Calculated properties

Crystal; Space group; Functional; Result
orthorhombic Ca2 Cu1 Rh1 Sn4; Amm2; r2SCAN; "elastic constant (C44) 26.5 GPa; elastic constant (C55) 18.5 GPa; elastic constant (C66) 54.1 GPa"
orthorhombic Ge1 Mg1 Sr1; Pnma; r2SCAN; "field gradient Vzz (Sr) 3.38 ×10²¹ V/m²; field gradient's asymmetry (Sr) 0.17; quadrupole coupling size (Sr) 25.0 MHz; highest NQR line (Sr) 4.15 MHz; field gradient Vzz (Mg) 0.77 ×10²¹ V/m²; field gradient's asymmetry (Mg) 0.09"
ZnSeTe (Te fraction 0.8125)/CdSSe (Se fraction 0.1875) interface, pseudomorphic on InP(001); -; HSE06 + spin-orbit coupling; "electron barrier from the first layer into the second -1.212 eV; hole barrier from the first layer into the second 1.229 eV; theoretical first layer's gap 1.887 eV; theoretical second layer's gap 1.905 eV"
SrCaIrSi; R3m; r²SCAN+rVV10; "reflectance (450 nm) 46 %; reflectance (550 nm) 55 %; reflectance (633 nm) 44 %; reflectance (650 nm) 47 %"